Simulation summary

wurtzite BAs (space group P63mc) by DFT (r2SCAN) (remark: signs depend on the cell's orientation) → piezoelectric constant e15 0.12 C/m², piezoelectric constant e31 0.17 C/m², piezoelectric constant e33 -0.36 C/m²
ordered Mg0.5Zn0.5S (space group Cm) by DFT (r2SCAN) (remark: signs depend on the cell's orientation) → piezoelectric constant e31 0.08 C/m², piezoelectric constant e32 -0.18 C/m², piezoelectric constant e33 0.11 C/m², piezoelectric constant e35 -0.14 C/m²
Lu2Cu2O5 (space group Pna21) by r2SCAN and HSE06 (remark: signs depend on the cell's orientation) → piezoelectric constant e15 0.00 C/m², piezoelectric constant e24 0.00 C/m², piezoelectric constant e31 0.15 C/m², piezoelectric constant e32 0.07 C/m², piezoelectric constant e33 0.08 C/m²
Cd3Te2Se (space group Cc) by r2SCAN+rVV10 and r2SCAN (remark: signs depend on the cell's orientation) → piezoelectric constant e11 0.10 C/m², piezoelectric constant e12 -0.10 C/m², piezoelectric constant e13 -0.01 C/m², piezoelectric constant e15 0.07 C/m², piezoelectric constant e24 0.08 C/m², piezoelectric constant e26 -0.10 C/m²
CuInSe2 (copper indium selenide) (space group I-42m) by r2SCAN+rVV10 and r2SCAN (remark: signs depend on the cell's orientation) → piezoelectric constant e14 0.04 C/m², piezoelectric constant e36 -0.05 C/m²
LaMgON (space group Pca21) by DFT (r2SCAN) (remark: signs depend on the cell's orientation) → piezoelectric constant e15 -0.33 C/m², piezoelectric constant e24 -0.43 C/m², piezoelectric constant e31 -0.82 C/m², piezoelectric constant e32 -0.85 C/m², piezoelectric constant e33 2.18 C/m²
SrCaCr2O8 (space group I-4m2) by DFT (r2SCAN) (remark: signs depend on the cell's orientation) → piezoelectric constant e15 0.11 C/m², piezoelectric constant e31 0.04 C/m²
zinc-blende CuCl (space group F-43m) by DFT (r2SCAN) (remark: signs depend on the cell's orientation) → piezoelectric constant e14 0.47 C/m²
Cd2Si2As3P (space group C2) by DFT (r2SCAN) (remark: signs depend on the cell's orientation) → piezoelectric constant e34 -0.05 C/m², piezoelectric constant e36 -0.12 C/m²
FeZr2S4 (space group Cm) by r2SCAN and PBEsol+U (remark: signs depend on the cell's orientation) → piezoelectric constant e31 -0.18 C/m², piezoelectric constant e32 0.22 C/m², piezoelectric constant e33 0.69 C/m², piezoelectric constant e35 -0.25 C/m²
alpha-lead(II) orthovanadate (space group C2) by DFT (r2SCAN) (remark: signs depend on the cell's orientation) → piezoelectric constant e34 -0.60 C/m², piezoelectric constant e36 0.51 C/m²
CaSbF5 (space group Cc) by DFT (r2SCAN) (remark: signs depend on the cell's orientation) → piezoelectric constant e11 -0.35 C/m², piezoelectric constant e12 -0.04 C/m², piezoelectric constant e13 0.08 C/m², piezoelectric constant e15 0.03 C/m², piezoelectric constant e24 -0.18 C/m², piezoelectric constant e26 -0.11 C/m²
ZnGa2Te3S (space group P1) by r2SCAN+rVV10 and r2SCAN (remark: signs depend on the cell's orientation) → piezoelectric constant e21 -0.03 C/m², piezoelectric constant e22 0.06 C/m², piezoelectric constant e23 0.00 C/m², piezoelectric constant e24 -0.01 C/m², piezoelectric constant e25 -0.04 C/m², piezoelectric constant e26 -0.02 C/m²
MgH4C4O6 (space group I222) by DFT (r2SCAN) (remark: signs depend on the cell's orientation) → piezoelectric constant e14 -0.11 C/m², piezoelectric constant e25 0.11 C/m², piezoelectric constant e36 0.08 C/m²
SrCa(CO3)2 (space group Pmc21) by DFT (r2SCAN) (remark: signs depend on the cell's orientation) → piezoelectric constant e15 0.21 C/m², piezoelectric constant e24 0.10 C/m², piezoelectric constant e31 0.17 C/m², piezoelectric constant e32 0.27 C/m², piezoelectric constant e33 -0.14 C/m²
HgZn3Te4 (space group Pmn21) by r2SCAN+rVV10 and r2SCAN (remark: signs depend on the cell's orientation) → piezoelectric constant e15 -0.04 C/m², piezoelectric constant e24 -0.04 C/m², piezoelectric constant e31 -0.06 C/m², piezoelectric constant e32 -0.05 C/m², piezoelectric constant e33 -0.04 C/m²